DFT results

crystal & space group & case & functional & result \\
\hline
monoclinic Mn2Ge3O8 & C2/m, monoclinic & double counting: following, kelvin: 600 & PBEsol+DMFT at 600 K & smaller of the magnetic-ion shares of the valence and conduction band edge states in DMFT, taken as 0 when no gap exists or a wide band sets it 0.0 % \\
tetragonal TiAg & P4/nmm, tetragonal & - & PBE & electronic DOS in a window of about ±0.2 eV centered on the Fermi energy 0.595 states/eV per atom; mean magnitude of the group velocity on the Fermi surface 4.014 10⁵ m/s \\
cubic NaCaSb & F-43m, cubic & - & r²SCAN & density ρ 3.08 g/cm³; formation energy with respect to competing phases 6 meV per atom; energy of cohesion 2.86 eV per atom \\
orthorhombic VWN2 & Imm2, orthorhombic & - & RPBE & volume per atom 9.7 A^3/atom \\
CdZnSe2 & P63mc & -3% biaxial strain in the (0001) plane & PET-OMat-S (machine-learned potential) & lowest zone-centre optic mode frequency (negative when imaginary) 29.89 cm⁻¹ \\
BaPb2I3Cl3 & P-6 & - & HSE06+D3 & theoretical smallest direct gap 4.19 eV; density ρ 6.37 g/cm³; formation energy with respect to competing phases 48 meV per atom \\
orthorhombic ZrNiBe & Pnma, orthorhombic & - & r²SCAN & magnetic moment per atom 0.00 μ_B/atom \\
orthorhombic BiBeCl5 & Pnma, orthorhombic & - & r2SCAN+rVV10 & formation energy per atom -1.36 eV per atom \\